Computed values

A neutral Tl antisite on the Na site (site 2 of 2) in Na2TlBiI6 [R3, rhombohedral] (supercell of 30 atoms) was studied in r²SCAN, where its mean outward shift of the defect site's first shell of neighbours equals 0.195 Å and its largest shift of a host atom equals 0.243 Å.